Compound & Space group & Theory & Result \\
\hline
Hf$_{2}$TiSiO$_{8}$ & I$\bar{4}$m2, No. 119 & DFT-PBE & cell volume (24 atoms) 279.9 Å³ \\
USnTe4 & Imm2 & r2SCAN+rVV10 & unit-cell volume (12 atoms) 403.2 Å³ \\
SrW$_{3}$ & Immm, No. 71 & DFT-r2SCAN & cell volume (Z = 36) 3433 Å³ \\
ScAsS$_{4}$ & P$\bar{1}$, No. 2 & vdW-DF2 & unit-cell volume 299.5 Å³; number of formula units Z 2; volume per atom 24.95 Å³ \\
ordered Hf$_{0.5}$Zr$_{0.5}$Si & Pmc2$_{1}$, No. 26 & DFT-PBE & cell volume 139.6 Å³; number of atoms in the cell 8; volume per atom 17.45 Å³ \\
Hf$_{4}$TiC$_{5}$ & Immm, No. 71 & MACE-MPA-0 (machine-learned potential) & unit cell volume 243.8 Å³; number of formula units Z 2 \\
vanadium disulfide & Pa$\bar{3}$, No. 205 & MACE-MPA-0 (machine-learned potential) & cell volume V (Z = 4) 193.1 Å³ \\
RbIF2 & R-3m & PBE+D3(BJ) & volume of the unit cell (hexagonal axes, Z = 3) 304.4 Å³ \\
sodium magnesium fluoride & Cmcm, No. 63 & r2SCAN+rVV10 & cell volume V 214.8 Å³; number of formula units Z 4; volume per atom 10.74 Å³ \\
CoPtZn$_{2}$ & Fm$\bar{3}$m, No. 225 & PET-OMat-S (machine-learned potential) & unit cell volume (16 atoms) 213.5 Å³ \\
AgMg$_{2}$GaS$_{4}$ & I$\bar{4}$2m, No. 121 & DFT-r2SCAN & conventional cell volume (16 atoms) 353.8 Å³ \\
TaPd4 & I4/m & SOGGA11 & cell volume (Z = 2) 155.4 Å³ \\
Ge$_{6}$S$_{7}$ & Cmcm, No. 63 & r2SCAN+D4 & volume of the conventional unit cell 1281 Å³; number of formula units Z 4 \\
GaAlTeO$_{6}$ & P4$_{2}$nm, No. 102 & DFT-r2SCAN & unit cell volume 179.8 Å³; number of formula units Z 2 \\
ordered Si$_{0.5}$Ge$_{0.5}$ & R3m, No. 160 & GFN1-xTB (tight binding) & volume of the unit cell (hexagonal axes, 30 atoms) 694.4 Å³ \\
digallium pentatelluride & P$\bar{1}$, No. 2 & PET-OMAD-S+D3(BJ) (machine-learned potential) & unit cell volume (Z = 1) 196.4 Å³; volume per atom 28.06 Å³ \\
Al$_{3}$P$_{2}$As & Imm2, No. 44 & DFT-PBEsol & unit cell volume (12 atoms) 254.6 Å³; volume per atom 21.22 Å³ \\
Pd$_{9}$Te$_{8}$ & Fm$\bar{3}$m, No. 225 & DFT-r2SCAN & unit cell volume (68 atoms) 1658 Å³; volume per atom 24.38 Å³ \\
NbPt$_{3}$ & I4/mmm, No. 139 & PET-MAD-S 1.6 (machine-learned potential) & conventional cell volume (Z = 2) 125.1 Å³; volume per atom 15.64 Å³ \\
BaMg2In3 & P63/mmc & DFT-r2SCAN & unit cell volume (Z = 2) 350.5 Å³; volume per atom 29.21 Å³ \\
V$_{2}$PtC & R3m, No. 160 & r2SCAN-L & unit cell volume (hexagonal axes, Z = 3) 142.5 Å³; volume per atom 11.88 Å³ \\
MnHf4S8 & R-3m & DFT-r2SCAN & unit cell volume (hexagonal axes) 817.8 Å³; number of atoms in the cell 39; volume per atom 20.97 Å³ \\
lutetium tantalate & P$\bar{4}$m2, No. 115 & DFT-PBE & unit cell volume 69.00 Å³; number of formula units Z 1 \\
YScCS & P6$_{3}$mc, No. 186 & PET-OMAD-S (machine-learned potential) & unit cell volume 133.7 Å³; number of atoms in the cell 8; volume per atom 16.71 Å³ \\